| compound | space group | functional | result |
|---|---|---|---|
| Bi2ScO4F | P4/mmm | r2SCAN | electrons per atom (filled shells, O 2p) 5.0; band centre from the valence band top (filled shells, O 2p) -2.62 eV; electrons per atom (filled shells, F 2p) 5.7; band centre from the valence band top (filled shells, F 2p) -2.31 eV |
| Zr3GaN | No. 63 | r2SCAN | electrons per atom (filled shells, N 2p) 4.0; band centre from the Fermi level (filled shells, N 2p) -4.86 eV |
| cubic Zn-Cl boracite (zinc chloroborate) | - | r2SCAN | electrons per atom (filled shells, Cl 3p) 5.7; band centre from the valence band top (filled shells, Cl 3p) -0.58 eV |
| BaLa2Co3O9 | No. 2 | r²SCAN+U | electrons per atom (filled shells, Co 3d) 6.8; band centre from the valence band top (filled shells, Co 3d) -4.50 eV; electrons per atom (filled shells, O 2p) 5.0; band centre from the valence band top (filled shells, O 2p) -2.48 eV |
| Sc3WB7 | No. 63 | r2SCAN | electrons per atom (filled shells, Sc 3d) 1.8; band centre from the Fermi level (filled shells, Sc 3d) -2.70 eV; electrons per atom (filled shells, W 5d) 4.8; band centre from the Fermi level (filled shells, W 5d) -4.01 eV; electrons per atom (filled shells, B 2p) 2.6; band centre from the Fermi level (filled shells, B 2p) -4.27 eV |
| YSc2SiC | No. 123 | r2SCAN | electrons per atom (filled shells, Y 4d) 2.2; electrons per atom (filled shells, Sc 3d) 1.8; band centre from the Fermi level (filled shells, Sc 3d) -2.40 eV; electrons per atom (filled shells, Si 3p) 3.3; band centre from the Fermi level (filled shells, Si 3p) -2.57 eV; electrons per atom (filled shells, C 2p) 3.5 |
| BaAg2Au4 | No. 139 | r2SCAN | electrons per atom (filled shells, Ba 5p) 6.0; band centre from the Fermi level (filled shells, Ba 5p) -13.37 eV; electrons per atom (filled shells, Ag 4d) 9.9; band centre from the Fermi level (filled shells, Ag 4d) -4.47 eV; electrons per atom (filled shells, Au 5d) 9.8; band centre from the Fermi level (filled shells, Au 5d) -4.18 eV |
| MnRuAl12 | No. 38 | r2SCAN | electrons per atom (filled shells, Mn 3d) 6.2; band centre from the Fermi level (filled shells, Mn 3d) -1.78 eV; electrons per atom (filled shells, Ru 4d) 7.7; band centre from the Fermi level (filled shells, Ru 4d) -3.23 eV; electrons per atom (filled shells, Al 3p) 2.1; band centre from the Fermi level (filled shells, Al 3p) -4.36 eV |